DFT results

- TiNiCu4Al2 intermetallic in Pmmm, (010)-plane biaxial strain: -2%: HSEsol theoretical energy gap 0.00 eV
- La2AgO4 in I4/mmm: DFT-r2SCAN cell volume per atom 15.2 Å3/atom
- orthorhombic MgSiN2 in Pna21, Rh substituting for Mg, 1 in 8: DFT (LDA) (remark: doubtful: it includes the strain energy of another functional's geometry) ΔE_sub 5.21 eV
- Th2Zn intermetallic in I4/mcm: DFT-r2SCAN worst-axis resistivity scaling figure of merit ρ0 × λ 15.5 ×10⁻¹⁶ Ω m²
- HgCd2O3 in R-3m, (01-12) surface, ending in Cd over O, from the bulk band edges: DFT-HSE06 conduction band minimum below the vacuum level 4.09 eV
- L12 TiPd3 in Pm-3m, +1.5% [111] uniaxial strain: CHGNet 0.3.0 (machine-learned potential) lowest optical phonon frequency at Γ (imaginary shown as negative) 72.05 1/cm
- Pt (001) bonded to PbWO4 (101) (scheelite structure): r2SCAN+rVV10 with HSE06 band edges Schottky barrier to the conduction band 2.55 eV
- Cs2LiCdSb2 in Ibam: r2SCAN+rVV10 zz component of the Cs electric-field-gradient tensor in its principal axis system -0.99 ×10²¹ V/m², asymmetry parameter of the electric field gradient at Cs 0.28, magnitude of the Cs quadrupole coupling constant 0.082 MHz, highest Cs NQR frequency 0.017 MHz, zz component of the Li electric-field-gradient tensor in its principal axis system 0.07 ×10²¹ V/m², asymmetry parameter of the electric field gradient at Li 0.81